Computed values

When Sc3IrIn3Ge2 (P-62m) is calculated with DFT-r2SCAN, the energy above the convex hull is 42 meV/atom, the E_coh per atom is 4.47 eV per atom, the electronic DOS g(EF) is 0.28 per eV per atom, the γ_band is 5.85 mJ/(mol K²), the D_calc is 7.55 g cm⁻³ and the formation enthalpy with spin-orbit coupling is -0.678 eV per atom.
We ran DFT-r2SCAN on CaNi₂Zn₃ (P6/mmm) and found that its energy above the convex hull is 19 meV/atom, its E_coh per atom is 2.93 eV per atom, its electronic DOS g(EF) is 0.46 per eV per atom, its γ_band is 6.54 mJ/(mol K²) and its D_calc is 6.36 g cm⁻³.
We ran DFT-r2SCAN on Sr₂AuZn₃Ge₄ (P4̄m2) and found that its energy above the convex hull is 33 meV/atom, its E_coh per atom is 3.12 eV per atom, its electronic DOS g(EF) is 0.29 per eV per atom, its γ_band is 6.9 mJ/(mol K²), its D_calc is 6.96 g cm⁻³ and its formation enthalpy with spin-orbit coupling is -0.433 eV per atom.
We ran DFT-r2SCAN on PdPt₇Si₂ (I4/mmm) and found that its energy above the convex hull is 0.0 meV/atom, its E_coh per atom is 5.81 eV per atom, its electronic DOS g(EF) is 0.48 per eV per atom, its γ_band is 11.4 mJ/(mol K²), its D_calc is 16.52 g cm⁻³ and its formation enthalpy with spin-orbit coupling is -0.466 eV per atom.